{"compound": "CdIn₂GeAs₄", "space_group": "I-42m", "method": "G0W0@HSE06 with spin-orbit coupling", "E_inv (G0W0, negative for inverted bands) [eV]": 0.46, "energy margin of the class assignment at the G0W0 level [eV]": 0.46}